Simulation summary

Crystal & Symmetry & Case & Method & Remark & Result & measured \\
\hline
O2 Si1 & - & O-vacancy-assisted migration of O-site F, α-quartz, charge state +1 & CCSD(T) embedded in RPA+ & r2SCAN's barrier changed by +0.31 eV from the smaller supercell to the larger, so it may not be converged in the cell's size; The r2SCAN search in 72 sites also met a path whose top is at only about 4.1 eV; At the highest saddle the closed shell isn't the lowest electronic state; A doubles amplitude reaches 0.22, so one determinant may be a poor start; this method missed its lab check & migration energy for three-dimensional diffusion 5.01 eV & - \\
amorphous Sn14As5Se72Te9 & - & - & r2SCAN+rVV10 & a learned potential made the glass; its conductivities tend to be high & Cahill–Pohl κ$_{min}$ at 300 K 0.24 W/m·K; high-temperature k$_{min}$ from the Cahill model 0.24 W/m·K; longitudinal wave velocity 2.09 km s⁻¹; v$_{T}$ 1.10 km s⁻¹ & - \\
Ni2 O5 Zn1(20$\bar{1}$) surface & C2/m & O-terminated, with Ni beneath & r2SCAN & - & magnetization integrated within the sphere around each topmost Ni atom 1.15 Bohr magnetons & - \\
FeTi2Ga2 & P4/mbm & -1.5% biaxial strain in the (001) plane & OFR2 & - & net spin moment 0.19 μB per atom & - \\
Ge1 Se1 Te1 & Pbcn & - & r2SCAN+rVV10 & - & net spin moment 0.00 μB per atom & - \\
Ba2 Ca1 S4 Sn1 & P2/m & negative charge carriers (e⁻) & HSE06 with spin–orbit coupling & - & Seebeck coefficient (1e+18 cm⁻³ doping, 300 K) -494 μV/K; Seebeck coefficient (1e+19 cm⁻³ doping, 300 K) -302 μV/K; Seebeck coefficient (1e+20 cm⁻³ doping, 300 K) -133 μV/K; Seebeck coefficient (1e+21 cm⁻³ doping, 300 K) -38 μV/K & - \\
Ca1 O9 Si4(010) surface & P2$_{1}$/c & - & r2SCAN & - & VBM depth below vacuum 6.39 eV & - \\
Fe1 Mn1 Ni4 Pd2 & Pmm2 & neutral Fe-on-Ni antisite (FeNi) (site 4 of 4), cell size N$_{atoms}$ = 32 & r2SCAN & - & near-Fermi-level density of states (DOS, window half-width ≈ 0.4 eV) 0.541 states/eV per atom; DOS spin polarization near E$_{F}$ -49.18 %; net spin magnetization integrated over the cell 44.32 Bohr magnetons; largest local magnetic moment (spin contribution) 3.777 Bohr magnetons & - \\
Eu1 H6 Ir1 Li1 & F$\bar{4}$3m & - & r2SCAN & - & bulk-to-shear modulus ratio 4.31; longitudinal sound velocity v$_{L}$ 2.98 km s⁻¹; transverse sound velocity 1.25 km s⁻¹; Debye velocity 1.42 km s⁻¹; θ$_{Debye}$ 193 K; κ$_{ph}$,min 0.64 W/m·K & - \\
Ba4Hg & I4/m & - & r2SCAN & - & ΔE$_{f}$ -0.25 eV per atom & - \\
AuP10 & P-1 & (011) surface, ending in P over 3 P & r2SCAN+rVV10 & - & change in distance of the outermost P atoms from the slab midplane on relaxation -0.03 angstrom & - \\
BaGa2SiS6 & P1 & - & r2SCAN with spin–orbit coupling & - & r2SCAN gap with SOC 3.24 eV & BaGa2SiS6 (trigonal, R3): band gap = 3.75 eV \\
I3 Zr1 & Pmmn & - & LDA & - & ΔE$_{f}$ -0.96 eV per atom & I3 Zr1 (phase not stated): formation enthalpy = -397.48 kJ/mol, or -1.0299 eV/atom (298 K) \\
TmFeO3 & Pnma & - & r2SCAN+U & 4f levels left out & calculated E$_{g}$ 2.71 eV & - \\
tetragonal GeO$_{2}$ & - & vacancy–vacancy complex (VGe–VO) & HSE06 & the host may rearrange around v_Ge–v_O(+1); v_Ge–v_O can rearrange into a lower defect; the host may rearrange around v_Ge(-1); v_Ge can rearrange into a lower defect & pair binding energy (> 0 is attractive) for (v$_{\mathrm{Ge}}$-v$_{\mathrm{O}}$)$^{+}$ from v$_{\mathrm{Ge}}^{-}$ + v$_{\mathrm{O}}^{2+}$ 3.04 eV & - \\
I1 K1 O6 Ti1 & P312 & - & r2SCAN & - & hole effective mass m$_{h}$* in the (001) plane 6.3 m₀; c-axis hole effective mass 17 m₀ & - \\
W2MoSe2S4 & P3m1 & - & r2SCAN & - & powder d$_{eff}$ 3.03 pm/V; maximum SHG coefficient d for parallel pump and harmonic polarizations 4.47 pm/V; Miller's delta 0.003 pm/V & - \\
a-Ge–As–Te (27 at.% Ge, 29 at.% As and 44 at.% Te) & - & - & r2SCAN with HSE06's shift & a learned potential made the glass & optical constant n at 1550 nm 4.349 & - \\
CuInAl3GaS8 & R3m & - & SevenNet-0 (machine-learned potential) & without LO-TO splitting & ω$_{max}$(Γ) 405 cm⁻¹ & - \\
Cu1 Hf1 Rb1 S1 Se2 & Cmcm & - & r2SCAN & - & hole eff. mass (a direction) 0.26 m₀; c-axis hole effective mass 0.88 m₀; m$_{h}$* along b 10 m₀ & - \\
Au1 La1 Se2 & C2/m & - & GW (G0W0 from r2SCAN) & - & calculated minimum vertical band gap 2.091 eV & - \\
ZnZr3Ti2 & P4/mmm & - & PET-OMat-S (machine-learned potential) & without LO-TO splitting & ω$_{max}$(Γ) 207 cm⁻¹ & - \\
Tl2Te & P-3m1 & - & HSE06+D3 & - & calculated E$_{g}$ 0.10 eV & - \\
Cr3 Ir1 Zr2 & R$\bar{3}$m & at the lattice parameters of Zr$_{2}$V$_{3}$Ir & HSE06 & - & lowest optical phonon frequency at Γ (imaginary shown as negative) 61.60 cm⁻¹ & - \\